Task: estimate the r2SCAN+rVV10 result for La2O (P4/mmm).
Answer: degree of elongation of the equilibrium particle shape 1.06, flatness of the equilibrium crystal habit 1, fractional area of the dominant set of symmetry-equivalent faces on the Wulff polyhedron 30 %, average surface energy γ_avg of the Wulff particle 0.96 J m⁻², energy of formation of a 5 nm nanocrystal -1.883 eV atom⁻¹ and equilibrium morphology sphericity 0.94

Q: What does r2SCAN give for Ir2O7Sr3 (P2/c)?
A: The degree of elongation of the equilibrium particle shape is 1.02, the fractional area of the dominant set of symmetry-equivalent faces on the Wulff polyhedron is 43 % and the average surface energy γ_avg of the Wulff particle is 0.92 J m⁻².

Q: What does r2SCAN give for AlC2Ti4 (Cmcm)?
A: The degree of elongation of the equilibrium particle shape is 1.05, the flatness of the equilibrium crystal habit is 1.006, the fractional area of the dominant set of symmetry-equivalent faces on the Wulff polyhedron is 44 %, the average surface energy γ_avg of the Wulff particle is 2.13 J m⁻², the energy of formation of a 5 nm nanocrystal is -0.479 eV atom⁻¹ and the equilibrium morphology sphericity is 0.91.

Task: estimate the r2SCAN result for GeNb6O16 (P-1).
Answer: degree of elongation of the equilibrium particle shape 1.02, flatness of the equilibrium crystal habit 2.09, fractional area of the dominant set of symmetry-equivalent faces on the Wulff polyhedron 50 %, average surface energy γ_avg of the Wulff particle 0.58 J m⁻², energy of formation of a 5 nm nanocrystal -2.681 eV atom⁻¹ and equilibrium morphology sphericity 0.81

Task: estimate the r2SCAN result for C3TiV5 (C2/m).
Answer: degree of elongation of the equilibrium particle shape 1.02, flatness of the equilibrium crystal habit 1.06, average surface energy γ_avg of the Wulff particle 2.95 J m⁻², energy of formation of a 5 nm nanocrystal -0.286 eV atom⁻¹ and equilibrium morphology sphericity 0.96

Q: What does r2SCAN give for orthorhombic RhSi?
A: The degree of elongation of the equilibrium particle shape is 1.04, the flatness of the equilibrium crystal habit is 1.32, the fractional area of the dominant set of symmetry-equivalent faces on the Wulff polyhedron is 37 %, the average surface energy γ_avg of the Wulff particle is 1.874 J m⁻², the energy of formation of a 5 nm nanocrystal is -0.640 eV atom⁻¹ and the equilibrium morphology sphericity is 0.93.

Q: What does r2SCAN give for HfRe2Ta (Fm-3m)?
A: The degree of elongation of the equilibrium particle shape is 1, the flatness of the equilibrium crystal habit is 1, the average surface energy γ_avg of the Wulff particle is 3.235 J m⁻², the energy of formation of a 5 nm nanocrystal is -0.024 eV atom⁻¹ and the equilibrium morphology sphericity is 0.97.

Q: What does r2SCAN give for Fe2Ge2Mn (Pmma)?
A: The degree of elongation of the equilibrium particle shape is 1.02, the flatness of the equilibrium crystal habit is 1.04, the average surface energy γ_avg of the Wulff particle is 1.49 J m⁻², the energy of formation of a 5 nm nanocrystal is 0.114 eV atom⁻¹ and the equilibrium morphology sphericity is 0.96.

Q: What does r2SCAN give for Mn8TiZr3 (P3m1)?
A: The degree of elongation of the equilibrium particle shape is 1.13, the flatness of the equilibrium crystal habit is 1, the fractional area of the dominant set of symmetry-equivalent faces on the Wulff polyhedron is 40 %, the average surface energy γ_avg of the Wulff particle is 1.96 J m⁻², the energy of formation of a 5 nm nanocrystal is 0.091 eV atom⁻¹ and the equilibrium morphology sphericity is 0.96.

Task: estimate the r2SCAN result for CaGe(PO4)2 (C2/c).
Answer: degree of elongation of the equilibrium particle shape 1.08, flatness of the equilibrium crystal habit 1.52, fractional area of the dominant set of symmetry-equivalent faces on the Wulff polyhedron 54 %, average surface energy γ_avg of the Wulff particle 0.76 J m⁻², energy of formation of a 5 nm nanocrystal -2.443 eV atom⁻¹ and equilibrium morphology sphericity 0.82

Task: estimate the r2SCAN result for Mg2Rh3Zr (P-3m1).
Answer: degree of elongation of the equilibrium particle shape 1.02, flatness of the equilibrium crystal habit 1, average surface energy γ_avg of the Wulff particle 1.896 J m⁻², energy of formation of a 5 nm nanocrystal -0.522 eV atom⁻¹ and equilibrium morphology sphericity 0.95